Simulation summary

We ran MACE-MPA-0 (machine-learned potential) on Ba<sub>2</sub>NbSnO<sub>6</sub> [I4/m] (remark: doubtful) and found that its unit cell volume (20 atoms) is 297.2 Å³.
We ran PET-OMat-S (machine-learned potential) on HfZrTi<sub>2</sub>N<sub>2</sub> [P2<sub>1</sub>] and found that its unit cell volume (12 atoms) is 170.1 Å³.
We ran Stillinger-Weber (force field) on CdZnSeTe [Pmm2] and found that its unit cell volume is 112.0 Å³ and its number of atoms in the cell is 4.
When PdFePt3Ni3 [P-4m2] is calculated with GGA-PBE, the unit cell volume is 107.9 Å³ and the number of formula units Z is 1.